Simulation summary

With r²SCAN+rVV10, we obtain for Bi2Sb2Te3Se3 [R3m] a maximum phonon frequency of 185 cm-1, an average phonon wavenumber of 96 cm-1, a Debye temperature from the mean phonon frequency of 184 K, a width of the widest forbidden frequency range between phonon bands of 0 cm-1, a zero-point energy correction of 17.8 meV/atom and a gravimetric heat capacity at constant volume (298 K) of 0.191 J/(g K).